compound & symmetry & system & method & remark & result \\
\hline
NaLuS2 & R-3m & S vacancy & r2SCAN with HSE06 band edges & further charges may be stable & (+2/+1) double donor level above the valence band 1.81 eV; (+2/+1) double donor level below the conduction band 1.47 eV; (+1/0) donor level above the valence band 2.62 eV; (+1/0) donor level below the conduction band 0.66 eV \\
amorphous InGaZnO4 & - & Te on In's site, mean over sites & HSE06 hybrid DFT & this method failed its lab check; a learned potential made the glass & (+3/+2) triple donor level above the valence band 1.84 eV; (+3/+2) triple donor level below the conduction band 0.85 eV; (+2/+1) double donor level above the valence band 0.91 eV; (+2/+1) double donor level below the conduction band 1.78 eV; (+3/+1) transition level above the valence band 1.37 eV; (+3/+1) transition level below the conduction band 1.32 eV \\
B$_2$C$_2$Ca & I4/mcm & Li at the Ca position (LiCa) & r2SCAN with HSE06 band edges & - & (0/-1) acceptor level above the valence band 0.02 eV; (0/-1) acceptor level below the conduction band 0.97 eV \\
Ge$_2$N$_6$Sr$_5$ & C2/c & C at the N position (CN), site 8f at 0.22 0.07 0.44 & HSE06 hybrid DFT & - & (0/-1) acceptor level above the valence band 1.34 eV; (0/-1) acceptor level below the conduction band 1.17 eV \\
C$_4$CaMg$_3$O$_{12}$ & R32 & interstitial Ca (Ca$_{i}$) & r2SCAN with HSE06 band edges & further charges may be stable & (+1/0) donor level above the valence band 4.91 eV; (+1/0) donor level below the conduction band 2.13 eV \\
N$_2$SeZr$_2$ & P6$_3$/mmc & F at the Se position (FSe) & r2SCAN with HSE06 band edges & - & (+1/0) donor level above the valence band 1.14 eV; (+1/0) donor level below the conduction band 0.01 eV \\
monoclinic O$_2$Zr & P2$_1$/c & Y at the Zr position adjacent to Sr at the Zr position (YZr–SrZr) & PBE0 & the host may rearrange around Sr_Zr–Y_Zr(0); the host may rearrange around Sr_Zr–Y_Zr(-1) & (0/-1) acceptor level above the valence band 1.25 eV \\
Li4WO5 & P-1 & Ta on W's site & r2SCAN with HSE06 band edges & - & (0/-1) acceptor level above the valence band 1.48 eV; (0/-1) acceptor level below the conduction band 3.58 eV \\
amorphous GeO2 & - & C on Ge's site, mean over sites & HSE06 hybrid DFT & this method failed its lab check; a learned potential made the glass & (+1/0) donor level above the valence band 1.03 eV; (+1/0) donor level below the conduction band 4.19 eV \\
BiO$_4$Sc & Cmmm & Gd at the Bi position (GdBi) & r2SCAN with HSE06 band edges & 4f levels left out & (-1/-2) double acceptor level above the valence band 0.78 eV; (-1/-2) double acceptor level below the conduction band 0.97 eV \\
Ag2Ga2TeSe3 & C2 & N on Se's site, site 2b at 0 0.26 0.5 & HSE06 hybrid DFT & - & (0/-1) acceptor level above the valence band 0.04 eV; (0/-1) acceptor level below the conduction band 1.33 eV \\
AsCa$_3$Cl$_3$ & Pm-3m & As antisite on the Cl site (AsCl) & HSE06 hybrid DFT & - & (+1/0) donor level above the valence band 0.56 eV; (+1/0) donor level below the conduction band 2.16 eV; (0/-1) acceptor level above the valence band 0.82 eV; (0/-1) acceptor level below the conduction band 1.91 eV; (-1/-2) double acceptor level above the valence band 2.12 eV; (-1/-2) double acceptor level below the conduction band 0.61 eV \\
wurtz-stannite Cu$_2$HgS$_4$Si & - & P at the Si position (PSi) & r2SCAN with HSE06 band edges & further charges may be stable & (+1/0) donor level above the valence band 1.62 eV; (+1/0) donor level below the conduction band 0.02 eV \\
CaTe2 & Pa-3 & F on Te's site & r2SCAN+rVV10 with HSE06 band edges & - & (+1/-1) transition level above the valence band 0.56 eV; (+1/-1) transition level below the conduction band 2.03 eV \\
GeS2 & I-42d & Ge vacancy & r2SCAN with HSE06 band edges & further charges may be stable & (+2/0) transition level above the valence band 0.85 eV; (+2/0) transition level below the conduction band 2.85 eV; (0/-2) transition level above the valence band 2.37 eV; (0/-2) transition level below the conduction band 1.33 eV \\
amorphous Al2O3 & - & F on O's site, mean over sites & HSE06 hybrid DFT & this method failed its lab check; a learned potential made the glass; often metastable & (+1/0) donor level above the valence band 5.41 eV; (+1/0) donor level below the conduction band 0.06 eV \\
amorphous O-La (40 at.% La, balance O) & - & Na at the La position (NaLa), mean over sites & HSE06 hybrid DFT & this method failed its lab check; a learned potential made the glass & (0/-1) acceptor level above the valence band 1.89 eV; (0/-1) acceptor level below the conduction band 2.83 eV; (-1/-2) double acceptor level above the valence band 0.98 eV; (-1/-2) double acceptor level below the conduction band 3.74 eV; (0/-2) transition level above the valence band 1.44 eV; (0/-2) transition level below the conduction band 3.29 eV \\
chalcopyrite ZnSnN2 & I-42d & C on N's site & r2SCAN with HSE06 band edges & - & (0/-1) acceptor level above the valence band 1.05 eV; (0/-1) acceptor level below the conduction band 0.12 eV \\
Ca4NiO6 & R-3c & Ca on Ni's site & HSE06 hybrid DFT & further charges may be stable & (0/-1) acceptor level above the valence band 0.70 eV; (0/-1) acceptor level below the conduction band 2.34 eV; (-1/-2) double acceptor level above the valence band 1.20 eV; (-1/-2) double acceptor level below the conduction band 1.84 eV \\
Al$_3$Ge$_2$O$_{14}$SbSr$_3$ & P321 & Sb-site vacancy (VSb) & HSE06 hybrid DFT & further charges may be stable & (-4/-5) transition level above the valence band 3.67 eV; (-4/-5) transition level below the conduction band 1.80 eV \\
In$_2$MoO$_6$ & P4$_2$/mnm & Nb at the Mo position (NbMo) & r2SCAN with HSE06 band edges & - & (0/-1) acceptor level above the valence band 0.78 eV; (0/-1) acceptor level below the conduction band 1.54 eV \\
AlLa$_3$MgS$_7$ & P6$_3$ & Al-site vacancy (VAl) & r2SCAN with HSE06 band edges & further charges may be stable & (+3/+2) triple donor level above the valence band 0.92 eV; (+3/+2) triple donor level below the conduction band 2.45 eV; (+2/+1) double donor level above the valence band 0.95 eV; (+2/+1) double donor level below the conduction band 2.42 eV; (+1/-1) transition level above the valence band 1.28 eV; (+1/-1) transition level below the conduction band 2.09 eV \\
Cs$_2$F$_6$Zr & P-3m1 & Al at the Zr position (AlZr) & r2SCAN with HSE06 band edges & further charges may be stable & (0/-1) acceptor level above the valence band 3.90 eV; (0/-1) acceptor level below the conduction band 5.32 eV \\
Ga$_2$GeSe & I-42d & Se-site vacancy (VSe) & HSE06 hybrid DFT & further charges may be stable & (+2/0) transition level above the valence band 0.52 eV; (+2/0) transition level below the conduction band 0.68 eV; (0/-2) transition level above the valence band 1.06 eV; (0/-2) transition level below the conduction band 0.13 eV \\
AsCu$_4$KS$_4$ & P2$_1$ & Mg at the Cu position (MgCu), site 2a at 0.42 0.12 0.87 & HSE06 hybrid DFT & further charges may be stable & (+1/-1) transition level above the valence band 1.54 eV; (+1/-1) transition level below the conduction band 0.70 eV \\
AsGe$_2$P$_3$Zn$_2$ & C2 & O at the P position (OP), site 2b at 0 0.76 0.5 & HSE06 hybrid DFT & - & (+1/-1) transition level above the valence band 0.71 eV; (+1/-1) transition level below the conduction band 1.08 eV \\
CdCu$_2$GeS$_2$Te$_2$ & C2 & H in an interstitial position (H$_{i}$) & r2SCAN with HSE06 band edges & - & (+1/0) donor level above the valence band 0.91 eV; (+1/0) donor level below the conduction band 0.13 eV \\
Ga$_4$MgO$_7$ & C2/c & O-site vacancy (VO), site 4e at 0 0.45 0.25 & r2SCAN with HSE06 band edges & further charges may be stable & (+2/0) transition level above the valence band 2.85 eV; (+2/0) transition level below the conduction band 1.66 eV \\